1. non-crystalline Ni-Ti-N (28 at.% Ti and 22 at.% N, balance Ni): DFT-r2SCAN (remark: a learned potential made the glass; the alloy has partly unmixed; some cells are partly ordered) vibrational entropy at 300 K 2.97 k_B per atom, zero-point energy 50.5 meV/atom
2. Cr3Hf2Ta3C8 in No. 10, +1.5% uniaxial strain along [001]: PBEsol+DMFT electronic heat capacity coefficient γ 75.02 mJ/(mol K²)
3. Rb2VSe5 in No. 5, (001) face, 14.8 Å film: PBEsol+DMFT (remark: not the ground state) electronic heat capacity coefficient γ 14.360 mJ/(mol K²)
4. Sc3Zn7Al2 in No. 166: DFT-r2SCAN energy above hull 53 meV/atom, cohesive energy 2.80 eV/atom, states at Fermi level 0.62 per eV per atom, unenhanced Sommerfeld coefficient 17.5 mJ/(mol K²), density 5.47 g/cm³
5. Ni3In7 with Cu on 1 of 6 Ni sites and Sb on 1 of 14 In sites: DFT-r2SCAN volume change on forming from the elements -9.94 %, heat of formation -0.1464 eV/atom, energy above competing phases 0.0330 eV/atom
6. Na10SrSn12 in No. 217: DFT-r2SCAN vibrational entropy (50 K) 189 J/(mol K), vibrational entropy (100 K) 458 J/(mol K), vibrational entropy (200 K) 812 J/(mol K), vibrational entropy (298 K) 1033 J/(mol K), vibrational entropy (600 K) 1428 J/(mol K), vibrational entropy (1000 K) 1720 J/(mol K)
7. Mg12InSn3 in No. 123: DFT-r2SCAN energy above hull 40 meV/atom, cohesive energy 2.18 eV/atom, states at Fermi level 0.38 per eV per atom, unenhanced Sommerfeld coefficient 14.2 mJ/(mol K²), density 3.58 g/cm³, formation energy with spin-orbit coupling -0.134 eV/atom
8. PdIn2Sn2 in No. 141: DFT-r2SCAN energy above hull 166 meV/atom, cohesive energy 3.21 eV/atom, states at Fermi level 0.45 per eV per atom, unenhanced Sommerfeld coefficient 5.25 mJ/(mol K²), density 7.74 g/cm³, formation energy with spin-orbit coupling -0.126 eV/atom
9. AcOsAl4Si2 in No. 123: DFT-r2SCAN energy above hull 6 meV/atom, cohesive energy 4.92 eV/atom, states at Fermi level 0.35 per eV per atom, unenhanced Sommerfeld coefficient 6.56 mJ/(mol K²), density 6.35 g/cm³, formation energy with spin-orbit coupling -0.493 eV/atom
10. Ni5Pd4Pt in P4/mmm: DFT-r2SCAN energy above hull 49 meV/atom, cohesive energy 4.53 eV/atom, states at Fermi level 1.24 per eV per atom, unenhanced Sommerfeld coefficient 29.1 mJ/(mol K²), density 11.72 g/cm³, formation energy with spin-orbit coupling 0.003 eV/atom
11. BaCuAl2 in R3m: DFT-r2SCAN energy above hull 69 meV/atom, cohesive energy 3.53 eV/atom, states at Fermi level 0.55 per eV per atom, unenhanced Sommerfeld coefficient 5.20 mJ/(mol K²), density 4.24 g/cm³
12. Mg5AgZn2 in No. 140: DFT-r2SCAN energy above hull 47 meV/atom, cohesive energy 1.88 eV/atom, states at Fermi level 0.26 per eV per atom, unenhanced Sommerfeld coefficient 4.96 mJ/(mol K²), density 3.85 g/cm³
13. TiAuZnGa in No. 47: DFT-r2SCAN energy above hull 41 meV/atom, cohesive energy 3.48 eV/atom, states at Fermi level 0.49 per eV per atom, unenhanced Sommerfeld coefficient 4.64 mJ/(mol K²), density 10.09 g/cm³, formation energy with spin-orbit coupling -0.392 eV/atom
14. Rb2MnSe2 in No. 72: r2SCAN+rVV10 isochoric heat capacity (50 K) 65.0 J/(mol K), isochoric heat capacity (100 K) 99.5 J/(mol K), isochoric heat capacity (200 K) 117.0 J/(mol K), isochoric heat capacity (298 K) 121.0 J/(mol K), isochoric heat capacity (600 K) 124.0 J/(mol K), isochoric heat capacity (1000 K) 124.5 J/(mol K)
15. Ta4Mo in No. 139, (001) face, 8.2 Å film: PBEsol+DMFT electronic heat capacity coefficient γ 9.830 mJ/(mol K²)
16. A15 V3Au in No. 223: PBEsol+DMFT electronic heat capacity coefficient γ 38.468 mJ/(mol K²)
17. Ba2Zn5Ga3 in No. 115: DFT-r2SCAN energy above hull 59 meV/atom, cohesive energy 2.32 eV/atom, states at Fermi level 0.54 per eV per atom, unenhanced Sommerfeld coefficient 12.6 mJ/(mol K²), density 6.15 g/cm³
18. AgIn2 alloyed with Pb at 4 of 16 In positions: DFT-r2SCAN volume change on forming from the elements -2.96 %, heat of formation -0.0168 eV/atom, energy above competing phases 0.022 eV/atom
19. chromium nitride (CrN) in No. 63: DFT-r2SCAN isochoric heat capacity (50 K) 1.4 J/(mol K), isochoric heat capacity (100 K) 9.0 J/(mol K), isochoric heat capacity (200 K) 25.4 J/(mol K), isochoric heat capacity (298 K) 35.2 J/(mol K), isochoric heat capacity (600 K) 45.4 J/(mol K), isochoric heat capacity (1000 K) 48.2 J/(mol K) [experimental value: CrN (Fm-3m): heat capacity 10.98 cal/(mol K) (293 K)]
20. Ga3CrTe6 in No. 162: PET-OMat, harmonic, on a structure that the potential relaxed and DFT didn't ratio of the lowest phonon gap's upper edge to its lower (1 if there is no gap) by a learned potential 1.09, zero-point energy by a learned potential 22.5 meV per atom, vibrational entropy at 298 K by a learned potential 427 J/(mol K)
21. Ti2WNi in No. 123: DFT-r2SCAN energy above hull 53 meV/atom, cohesive energy 5.68 eV/atom, states at Fermi level 0.82 per eV per atom, unenhanced Sommerfeld coefficient 7.72 mJ/(mol K²), density 9.56 g/cm³, formation energy with spin-orbit coupling -0.173 eV/atom
22. LaZr3N4 in No. 221: DFT-r2SCAN lowest optical phonon at the zone centre (negative if imaginary) 92.25 cm⁻¹, mean linear thermal expansion coefficient at 300 K 10.54 10⁻⁶/K, mean Grüneisen parameter at 300 K 2.591, heat capacity at constant pressure at 300 K 177.44 J/(mol K), entropy at 298.15 K 199.68 J/(mol K)
23. V3Cr2B6 in No. 65: r2SCAN, harmonic vibrational entropy at 298 K by r2SCAN 128 J/(mol K), highest phonon at Γ without the LO shift by r2SCAN 905 cm⁻¹, most imaginary phonon (negative, or 0 if there is none) by r2SCAN 0 cm⁻¹, lowest optical phonon at Γ (negative if imaginary) by r2SCAN 169 cm⁻¹, mean phonon frequency by r2SCAN 490 cm⁻¹, zero-point energy by r2SCAN 91.1 meV per atom
24. Zr6MnP2 in No. 189: DFT-r2SCAN energy above hull 92 meV/atom, cohesive energy 5.67 eV/atom, states at Fermi level 0.58 per eV per atom, unenhanced Sommerfeld coefficient 12.33 mJ/(mol K²), density 6.44 g/cm³
25. MgRuGa in Pmmm: PBEsol+DMFT electronic heat capacity coefficient γ 4.446 mJ/(mol K²)
26. Sr2MnCu3As4 in No. 115: DFT-r2SCAN energy above hull 9 meV/atom, cohesive energy 3.68 eV/atom, states at Fermi level 0.14 per eV per atom, unenhanced Sommerfeld coefficient 3.4 mJ/(mol K²), density 6.24 g/cm³
27. Zr6GeSb2 in No. 189: DFT-r2SCAN energy above hull 0.0 meV/atom, cohesive energy 5.59 eV/atom, states at Fermi level 0.30 per eV per atom, unenhanced Sommerfeld coefficient 6.30 mJ/(mol K²), density 7.27 g/cm³, formation energy with spin-orbit coupling -0.799 eV/atom
28. Nb5Fe in Cmmm, (100) surface, 4.5 Å film: PBEsol+DMFT electronic heat capacity coefficient γ 21.402 mJ/(mol K²)
29. BaCa3Au4 in No. 123: DFT-r2SCAN energy above hull 72 meV/atom, cohesive energy 3.51 eV/atom, states at Fermi level 0.65 per eV per atom, unenhanced Sommerfeld coefficient 12.24 mJ/(mol K²), density 8.45 g/cm³, formation energy with spin-orbit coupling -0.758 eV/atom
30. ZrAsS in No. 71: DFT-r2SCAN energy above hull 0.0 meV/atom, cohesive energy 5.25 eV/atom, states at Fermi level 0.20 per eV per atom, unenhanced Sommerfeld coefficient 1.38 mJ/(mol K²), density 5.67 g/cm³
31. K2SnSe3 in No. 2: r2SCAN+rVV10 isochoric heat capacity (50 K) 74.4 J/(mol K), isochoric heat capacity (100 K) 116.4 J/(mol K), isochoric heat capacity (200 K) 139.2 J/(mol K), isochoric heat capacity (298 K) 144.6 J/(mol K), isochoric heat capacity (600 K) 148.2 J/(mol K), isochoric heat capacity (1000 K) 149.4 J/(mol K)
32. Ba2CaS3 in No. 164: DFT-r2SCAN lowest optical phonon at the zone centre (negative if imaginary) 67.62 cm⁻¹, mean linear thermal expansion coefficient at 300 K 13.07 10⁻⁶/K, thermal expansion coefficient across the c axis at 300 K 13.44 10⁻⁶/K, thermal expansion coefficient along the c axis at 300 K 12.32 10⁻⁶/K, mean Grüneisen parameter at 300 K 1.436, heat capacity at constant pressure at 300 K 144.96 J/(mol K)